compound & symmetry & theory & remark & result \\
\hline
K3LiSe2 (potassium lithium selenide) & Ibam, No. 72 & r2SCAN+rVV10 & - & volume of the unit cell 721.7 Å³; number of formula units Z 4; volume per atom 30.07 Å³ \\
Co8BC3 & C2/m, No. 12 & r2SCAN & - & volume of the unit cell 219.3 Å³; number of atoms in the cell 24 \\
SrP2 & P21/c & HSE06 & - & volume of the unit cell (18 atoms) 439.6 Å³ \\
ordered Hf0.25Ti0.75O2 & I-42m, No. 121 & PBEsol & - & volume of the unit cell 241.7 Å³; number of atoms in the cell 24 \\
TiAuAg2 intermetallic & I4/mmm, No. 139 & HISS & doubtful: it relaxed to a cell whose proportions differ from the given one's by over 8% & volume of the unit cell (Z = 2) 143.9 Å³; volume per atom 17.99 Å³ \\
rutile SnO2 & P42/mnm & revPBE+D3 & - & volume of the unit cell (Z = 2) 74.22 Å³ \\
Nb3Ga4 intermetallic & Immm, No. 71 & r2SCAN & - & volume of the unit cell (Z = 2) 229.0 Å³ \\
Hf2VC2N & Imm2, No. 44 & PET-MAD-S 1.6 (machine-learned potential) & - & volume of the unit cell (Z = 2) 133.8 Å³ \\
MnAlPb intermetallic & I4mm, No. 107 & HSE06 & doubtful: it relaxed to a cell whose proportions differ from the given one's by over 8% & volume of the unit cell (6 atoms) 128.4 Å³ \\
Sr2UNiO6 (strontium uranium nickel oxide) & Fm-3m, No. 225 & HISS & - & volume of the unit cell 540.3 Å³; number of formula units Z 4; volume per atom 13.51 Å³ \\
ZnSnBi2 intermetallic & R3m, No. 160 & SevenNet-0 (machine-learned potential) & - & volume of the unit cell (hexagonal axes) 431.8 Å³; number of formula units Z 3 \\
NaAgS (sodium silver sulfide) & C2/m, No. 12 & r2SCAN+rVV10 & - & volume of the unit cell 740.5 Å³; number of formula units Z 12 \\
B2 MgAu & Pm-3m & r2SCAN & - & volume of the unit cell 34.82 Å³; number of atoms in the cell 2 \\
InB3P4 & P-43m, No. 215 & PBEsol & - & volume of the unit cell (Z = 1) 116.9 Å³; volume per atom 14.61 Å³ \\
α-LiAlSi2O6 & - & LAK & - & volume of the unit cell (40 atoms) 392.0 Å³ \\
La2MnFeO6 (lanthanum manganese iron oxide) & C2/m, No. 12 & r2SCAN+U & - & volume of the unit cell 244.8 Å³; number of formula units Z 2 \\
Ca3NSb & Pm-3m, No. 221 & PET-OMat-S+D3(BJ) (machine-learned potential) & - & volume of the unit cell 110.9 Å³; number of formula units Z 1 \\
Al6N5As & P31m, No. 157 & r2SCAN & - & volume of the unit cell 142.6 Å³; number of formula units Z 1 \\
ordered In0.8Ga0.2As0.1P0.1Sb0.8 & C222, No. 21 & PBEsol & - & volume of the unit cell (40 atoms) 1270 Å³ \\
Cr6GaGe & Pm-3 & r2SCAN & - & volume of the unit cell 104.8 Å³; number of formula units Z 1 \\
Rb2AsI5 & I4mm, No. 107 & r2SCAN+rVV10 & - & volume of the unit cell (16 atoms) 714.2 Å³; volume per atom 44.64 Å³ \\
Ce4Sn3O4 (cerium tin oxide) & Amm2, No. 38 & r2SCAN & - & volume of the unit cell (22 atoms) 491.3 Å³; volume per atom 22.33 Å³ \\
CaPt intermetallic & P213, No. 198 & PBEsol & - & volume of the unit cell 167.1 Å³; number of atoms in the cell 8 \\
MgS & I-43m & r2SCAN & - & volume of the unit cell 453.5 Å³; number of formula units Z 8; volume per atom 28.34 Å³ \\